DFT results

r2SCAN+rVV10 run on SrIr2Sn2 in P4/nmm finished: volume of the conventional unit cell = 219.5 Å³, number of atoms in the cell = 10
PBEsol run on wurtzite AlSb in P63mc finished: volume of the conventional unit cell (Z = 2) = 116.5 Å³, volume per atom = 29.12 Å³
MACE-MPA-0 (machine-learned potential) run on RbAu3S2 in C2/m finished: volume of the conventional unit cell (Z = 4) = 725.7 Å³, volume per atom = 30.24 Å³
PET-OMat-S (machine-learned potential) run on Li3RhO4 in Cmmm finished: volume of the conventional unit cell = 144.0 Å³, number of formula units Z = 2
Stillinger-Weber (force field) run on Cd3ZnS4 in I-42m finished: volume of the conventional unit cell = 376.3 Å³, number of formula units Z = 2
r2SCAN run on CuInGeS4 in I-4 finished: volume of the conventional unit cell (14 atoms) = 313.5 Å³, volume per atom = 22.39 Å³
r2SCAN run on V4GaSiSb2 in I4/mcm finished: volume of the conventional unit cell (32 atoms) = 537.0 Å³
r2SCAN run on Hf2IrN2 in I4/mmm finished: volume of the conventional unit cell (Z = 2) = 149.4 Å³, volume per atom = 14.94 Å³
rev-vdW-DF2 run on RaS (radium sulphide) in Cmcm finished: volume of the conventional unit cell = 260.1 Å³, number of formula units Z = 4
PET-OMat-S (machine-learned potential) run on BaAl4 in I4/mmm finished: volume of the conventional unit cell = 237.5 Å³, number of atoms in the cell = 10
r2SCAN run on K2CsOBr in P4/mmm finished: volume of the conventional unit cell (Z = 1) = 160.5 Å³, volume per atom = 32.10 Å³
HSE06 run on Li2CrI4 in C2/m finished: volume of the conventional unit cell (14 atoms) = 431.5 Å³
r2SCAN run on ThH2Po in Pmmn finished: volume of the conventional unit cell = 140.9 Å³, number of atoms in the cell = 8
LDA run on YLuN2 in P4/mmm finished: volume of the conventional unit cell (4 atoms) = 53.39 Å³, volume per atom = 13.35 Å³
SevenNet-0 (machine-learned potential) run on CaLaGeSn in C2 finished: volume of the conventional unit cell (8 atoms) = 232.7 Å³
HSEsol run on MgZnPb in P6_3/mmc finished: volume of the conventional unit cell = 130.8 Å³, number of atoms in the cell = 6
PBEsol run on CrZn6Ga6 in C2/m finished: volume of the conventional unit cell = 404.7 Å³, number of formula units Z = 2
PBEsol run on ordered Sn0.4Si0.6 in R3m finished: volume of the conventional unit cell (hexagonal axes) = 764.2 Å³, number of atoms in the cell = 30, volume per atom = 25.47 Å³
PBEsol run on Rh6CrReAs8 in Cm finished: volume of the conventional unit cell = 486.1 Å³, number of atoms in the cell = 32
PET-MAD-S 1.6 (machine-learned potential) run on CuS (copper(II) sulphide) in C2/m finished: volume of the conventional unit cell = 124.1 Å³, number of atoms in the cell = 8
PBEsol run on Y2CoMnCSi2 in Cm finished: volume of the conventional unit cell (14 atoms) = 210.9 Å³
r2SCAN run on V7In in I4/mmm finished: volume of the conventional unit cell (16 atoms) = 238.1 Å³
PBEsol run on InAl2SbAs2 in Immm finished: volume of the conventional unit cell (Z = 2) = 257.7 Å³
PBEsol run on LiScTe2 in P-3m1 finished: volume of the conventional unit cell = 98.71 Å³, number of atoms in the cell = 4
PBEsol run on Au (gold) finished: volume of the conventional unit cell = 69.14 Å³, number of atoms in the cell = 4
PET-OMAD-S (machine-learned potential) run on MgSc in R-3m finished: volume of the conventional unit cell (hexagonal axes) = 135.6 Å³, number of formula units Z = 3
MACE-MPA-0 (machine-learned potential) run on hexagonal nickel monoselenide in P6_3/mmc finished: volume of the conventional unit cell (4 atoms) = 62.36 Å³
r2SCAN run on Ba2Be2HfO6 in C222 finished: volume of the conventional unit cell = 304.9 Å³, number of atoms in the cell = 22
r2SCAN run on MgAu2SnS4 in P-4 finished: volume of the conventional unit cell (Z = 1) = 230.5 Å³
r2SCAN run on NaCaFeH6 in F-43m finished: volume of the conventional unit cell = 347.4 Å³, number of formula units Z = 4, volume per atom = 9.650 Å³
MEAM (force field) run on V5Ni in Cmmm finished: volume of the conventional unit cell (Z = 2) = 158.2 Å³
AM05 run on LaPd in Cmcm finished: volume of the conventional unit cell = 196.8 Å³, number of atoms in the cell = 8